Computed values

YScRu$_4$ (F$\bar{4}$3m, no. 216) by DFT-r2SCAN => average volume per atom 16.9 Å³ per atom
HgCdS (Hg fraction 0.125)–HgCdS (Hg fraction 0.6875) heterointerface on InP(001) by HSE06 with spin–orbit coupling => electron barrier from Hg$_{0.125}$Cd$_{0.875}$S into Hg$_{0.6875}$Cd$_{0.3125}$S -0.628 eV, hole barrier from Hg$_{0.125}$Cd$_{0.875}$S into Hg$_{0.6875}$Cd$_{0.3125}$S -0.394 eV, calculated E$_g$(Hg$_{0.125}$Cd$_{0.875}$S) 1.835 eV, calculated E$_g$(Hg$_{0.6875}$Cd$_{0.3125}$S) 0.813 eV